Calculated properties

MnCoGe (I4mm) by DFT (LDA) -> formation energy per atom -0.01 eV per atom
Hf3ZrAl8 (P3m1) by DFT (r2SCAN) -> formation energy per atom -0.54 eV per atom
AlGa4P2As3 (Cm) by WC (remark: doubtful: it includes the strain energy of another functional's geometry) -> formation energy per atom -0.37 eV per atom
GeC2P4 (Pn-3m) by DFT (r2SCAN) -> formation energy per atom 1.45 eV per atom